Calculated properties

Ga2S6SiZn in Fdd2, no. 43 (compare: mixture) was studied in BEEF-vdW against the same mixture relaxed again, where its ΔE vs. competing-phase mixture (BEEF-vdW) equals 24 meV/atom.